DFT results

formula & space group & case & theory & remark & calculated energy gap [eV] & experimental value \\
\hline
YScS2 & R-3m, #166 & - & HSE06 & - & 0.00 & - \\
(Bi0.75Cr0.25)2S3 & P1, #1 & substitutionally disordered alloy & HSE06 & The cell didn't keep the structure that is given, since its atoms moved up to 1.3 Å from their sites, so its values are those of a distorted form & 1.23 & - \\
GaTi4S8 & F-43m & - & HSE06 & - & 0.69 & - \\
CaSbAsO6 & P312, #149 & - & HSE06 & - & 5.14 & - \\
TiTa4S8 & P63/mmc & - & HSE06 & - & 0.00 & - \\
MgLa2TiO6 & C2/m & +2.4% uniaxial strain along [001], other dimensions held & HSE06 & - & 4.84 & - \\
Na3Sb & P63/mmc & - & HSE06+D3 & - & 1.29 & band gap = 1.1 eV (α) \\
CuCdAlSe3 & Cm & - & GW (G0W0 from HSE06) & - & 1.40 & - \\
InAlP2 & I-42d, #122 & ε_biax = +3% in the (001) plane & HISS+SOC & - & 2.25 & Al0.5In0.5P (alloy, F-43m): smallest direct gap = 2.61 eV (film, 6e+17 carriers per cm³, p-type cladding layer in laser structure, photoreflectance) \\
Mg4Zn4TeS7 & F-43m, #216 & - & DD-r²SCANH with spin-orbit coupling & - & 3.54 & - \\
δ-WN & P-6m2 & +4.5% uniaxial strain along [0001] & r²SCAN & - & 0.00 & - \\
CsFeAlH6 & P312, #149 & - & HSE06 & - & 3.04 & - \\
MgGa2TiO6 & R3, #146 & - & HSE06 & - & 5.09 & - \\
BaLaAuTe3 & Pnma, #62 & - & HSE06 & - & 1.38 & - \\
RbKMg2Bi2 & P4mm, #99 & - & HSE06 & - & 0.97 & - \\
TeBr & P-1 & on the lattice of TeI & GW (G0W0 from PBE) & - & 1.71 & - \\
V8Co & I4/mmm, #139 & (110) slab, 18.5 Å thick & GAM & - & 0.00 & - \\
Cs2CaCdCl6 & Fm-3m, #225 & - & HSE06 & - & 5.62 & - \\
K3Zr(SO4)F5·H2O & P21/c, #14 & - & r²SCAN & - & 5.99 & - \\
LaY3Ge2Mo2O16 & C2, #5 & - & TASK & - & 2.89 & - \\
CdSbO2F & P21/m, #11 & ε_biax = -0.5% in the (100) plane & r²SCAN+D3(BJ) & - & 2.54 & - \\
As2TeO6 & Cmce, #64 & - & LDA & - & 0.74 & - \\
LaFeSi2 & Cmcm & (001) surface, 8.0 Å film & HSE12s & - & 0.00 & - \\
LaY2ScSe4 & P2/m, #10 & - & HSE06 & - & 0.00 & - \\